PrCoO3 (praseodymium cobaltite) in Cmcm, no. 63 (double counting: following, kelvin: 600) was studied in PBEsol+DMFT at 600 K, paramagnetic (remark: 4f levels left out; 4f moments left out), where its paramagnetic DFT+DMFT gap equals 2.4 eV, its largest screened local moment along one axis from paramagnetic DMFT equals 3.61 μ_B and its maximum instantaneous local moment along a single axis (DMFT) equals 3.66 μ_B.